crystal  space group  functional  result
Sr2Ni2Si5Ge  Amm2  DFT (PBEsol)  unit cell volume 339.4 Å³; number of formula units Z 2
NaAlSi2N4  Pc  r2SCAN+rVV10  unit cell volume 166.6 Å³; number of atoms in the cell 16
Mg4Ga2N  I41/amd  DFT (r2SCAN)  unit-cell volume (28 atoms) 451.3 Å³
Si2GeO6  C2  DFT (PBE)  conventional cell volume (Z = 2) 245.8 Å³